Simulation summary

When cubic intermetallic TiMoTc2 in Fm-3m, no. 225 is calculated with r2SCAN meta-GGA, the formation energy per atom is -0.40 eV atom⁻¹.
When ZnO in F-43m (-3% uniaxial strain along [111]) is calculated with GW (G0W0 from PBE), the computed smallest valence-to-conduction band gap at the same k-point is 1.781 eV. Experiment gives unstrained ZnO (zinc blende, F-43m) a band gap of 3.27 eV.